Hf3Zr3Ti2O16 (space group C2) | MACE-MPA-0+D3(BJ) (machine-learned potential) | unit cell volume: 533.5 Å³ | number of formula units Z: 2
CrMnB8 (space group P2/m) | r²SCAN | unit cell volume (10 atoms): 72.50 Å³
ScCoAl (space group Cmcm) | r²SCAN | unit-cell volume: 373.0 Å³ | number of formula units Z: 8 | volume per atom: 15.54 Å³
Cs2TlCa2Cl7 (space group I4/mmm) | r2SCAN+rVV10 | unit cell volume (Z = 2): 777.8 Å³
LuS2 (space group P21/c) | r²SCAN | conventional cell volume (12 atoms): 229.2 Å³ | volume per atom: 19.10 Å³
Pd(BF4)2 (space group C2/m) | r2SCAN+rVV10 | unit cell volume: 253.4 Å³ | number of formula units Z: 2 | volume per atom: 11.52 Å³
VTaNbC3 (space group P3m1) | MACE-MPA-0 (machine-learned potential) | unit cell volume: 63.67 Å³ | number of formula units Z: 1
Ti3CN2 (space group P-3m1) | PET-OMAD-S (machine-learned potential) | cell volume V (Z = 1): 56.81 Å³
BGO (Bi4Ge3O12) | HSE | conventional cell volume (Z = 4): 1193 Å³ | volume per atom: 15.70 Å³
Ni3PtSi8 (space group Pm-3m) | MACE-MPA-0 (machine-learned potential) | cell volume: 170.7 Å³ | number of formula units Z: 1
Pt2InZn (space group Pmmm) | DFT-LDA | cell volume: 61.40 Å³ | number of atoms in the cell: 4
Si2CGe (space group Pmm2) | r²SCAN | conventional cell volume (4 atoms): 62.12 Å³
LaInN2 (space group P4/mmm) | r²SCAN | volume of the conventional unit cell (Z = 1): 64.05 Å³ | volume per atom: 16.01 Å³
NbWO4 (space group Cmmm) | PBE+U | unit cell volume: 139.5 Å³ | number of formula units Z: 2
ZrTi2N4 (space group Cmcm) | GFN1-xTB (tight binding) | volume of the conventional unit cell (Z = 4): 257.5 Å³ | volume per atom: 9.195 Å³
Sb4GaN4As (space group I-4m2) | GGA-PBEsol | unit cell volume: 357.0 Å³ | number of atoms in the cell: 20
M-YNbO4 | SCAN+rVV10 | cell volume V (24 atoms): 292.1 Å³ | volume per atom: 12.17 Å³
Sr3CaO (space group Pm-3m) | GGA-PBEsol | conventional cell volume (5 atoms): 161.0 Å³
InAlP2 (space group Pna21) | r²SCAN | volume of the conventional unit cell (16 atoms): 367.0 Å³
Pt3S8 (space group R-3) | SevenNet-0 (machine-learned potential) (remark: doubtful: it relaxed to a cell whose proportions differ from the given one's by over 8%) | unit cell volume (hexagonal axes, Z = 3): 590.7 Å³
Ba4Sb2O (space group Pnma) | r²SCAN | unit cell volume (Z = 4): 1072 Å³
TiCuGeSi (space group P4/nmm) | r²SCAN | volume of the conventional unit cell: 113.5 Å³ | number of formula units Z: 2 | volume per atom: 14.18 Å³
Cd2GeSiBi4 (space group I-4) | r²SCAN | unit cell volume: 547.9 Å³ | number of formula units Z: 2
Ag7In (space group Pmmm) | vdW-DF3-opt2 | volume of the conventional unit cell: 142.7 Å³ | number of atoms in the cell: 8
Mn2Ni5 (space group Immm) | GGA-PBE | cell volume V: 163.2 Å³ | number of formula units Z: 2
L12 Mn3Ir (space group Pm-3m) | vdW-DF-cx | cell volume (4 atoms): 48.04 Å³
LiInW2O8 (space group C2/c) | r²SCAN | unit-cell volume (48 atoms): 553.4 Å³
Ta3WMo3 (space group R3m) | PET-OMat-S (machine-learned potential) | cell volume (hexagonal axes): 351.8 Å³ | number of atoms in the cell: 21
ordered In0.5Ga0.25Al0.25P (space group Pm) | GFN1-xTB (tight binding) | cell volume V (8 atoms): 191.0 Å³
Li2AuF6 (space group P42/mnm) | r²SCAN | unit-cell volume (18 atoms): 207.4 Å³
MgSn3O4 (space group I4mm) | MACE-MPA-0+D3(BJ) (machine-learned potential) | cell volume V: 280.9 Å³ | number of formula units Z: 2
Sr3WO6 (space group Fm-3m) | PET-MAD-S 1.6 (machine-learned potential) | conventional cell volume: 612.2 Å³ | number of formula units Z: 4 | volume per atom: 15.30 Å³